DFT results

We ran r2SCAN+rVV10 on HgCd2S3 [Cc] and found that its unit cell volume (24 atoms) is 605.3 Å³.
We ran r2SCAN+D3(BJ) on Ti₃InO [Cmmm] and found that its unit cell volume (20 atoms) is 298.5 Å³ and its volume per atom is 14.93 Å³.
We ran LDA on Mo5Al [P2/m] and found that its unit cell volume is 89.86 Å³ and its number of atoms in the cell is 6.
We ran r2SCAN on Zr₂Os₅IrB [I4mm] and found that its unit cell volume (18 atoms) is 263.7 Å³.
We ran SCAN on BaSrHfNbO₆ [F-43m] and found that its unit cell volume (Z = 4) is 548.7 Å³ and its volume per atom is 13.72 Å³.
When K2AgAuS2 [Amm2] is calculated with r2SCAN+SOC, the unit cell volume (12 atoms) is 304.7 Å³.
We ran MACE-MPA-0 (machine-learned potential) on CsHgZnSe₂ [Cmme] and found that its unit cell volume is 702.2 Å³, its number of atoms in the cell is 20 and its volume per atom is 35.11 Å³.
We ran SevenNet-l3i5 (machine-learned potential) on Be₂CdSe₃ [Cc] and found that its unit cell volume is 501.5 Å³ and its number of atoms in the cell is 24.
We ran PBEsol on CdSbAlS₄ [I-4] and found that its unit cell volume (Z = 2) is 343.8 Å³.
We ran r2SCAN on Lu₃MgN [Pm-3m] and found that its unit cell volume (5 atoms) is 105.5 Å³ and its volume per atom is 21.10 Å³.
When Ba2SrMg3O6 [C2] is calculated with r2SCAN, the unit cell volume is 392.9 Å³ and the number of atoms in the cell is 24.
We ran PBEsol on CoTa2O6 [P42/mnm] and found that its unit cell volume (18 atoms) is 203.4 Å³.